Simulation summary

When sodium indate in R-3m, no. 166 is calculated with r2SCAN meta-GGA, the valence-band separation E<sub>v1</sub> − E<sub>v2</sub> is 0.00 eV.